* half-Heusler SnRhNb: r²SCAN volume of the conventional unit cell 234.4 Å³, number of formula units Z 4
* Ca4Au4Si3Ge in R3: DFT-LDA volume of the conventional unit cell (hexagonal axes) 774.5 Å³, number of atoms in the cell 36
* MoLaN$_{3}$ in P2$_{1}$/m, no. 11: r²SCAN volume of the conventional unit cell 168.7 Å³, number of formula units Z 2
* Nb$_{4}$Ta$_{2}$Ba$_{3}$Si$_{4}$O$_{26}$ in Cm, no. 8: r²SCAN volume of the conventional unit cell (Z = 2) 1100 Å³, volume per atom 14.10 Å³
* K5Mo4SbO16 in P-1: r²SCAN volume of the conventional unit cell (Z = 2) 864.2 Å³, volume per atom 16.62 Å³
* SnGe$_{4}$C$_{7}$ in P3m1, no. 156: HSE volume of the conventional unit cell (Z = 1) 138.0 Å³, volume per atom 11.50 Å³
* Be$_{2}$Ni$_{3}$Y in P6/mmm, no. 191: r2SCAN+rVV10 volume of the conventional unit cell 220.1 Å³, number of formula units Z 3, volume per atom 12.23 Å³
* In$_{2}$IrLi in Fm$\bar{3}$m, no. 225: GGA-PBEsol volume of the conventional unit cell (Z = 4) 267.7 Å³, volume per atom 16.73 Å³
* SnHfO$_{4}$ in I4$_{1}$md, no. 109: PET-OMAD-S (machine-learned potential) volume of the conventional unit cell (Z = 4) 295.4 Å³
* GaZnLa in P4/nmm, no. 129: GGA-PBEsol volume of the conventional unit cell 136.1 Å³, number of atoms in the cell 6
* Zr3O in R-3c: r²SCAN volume of the conventional unit cell (hexagonal axes, Z = 6) 431.8 Å³
* CoMnAs$_{2}$ in Pmc2$_{1}$, no. 26: r²SCAN volume of the conventional unit cell (8 atoms) 117.8 Å³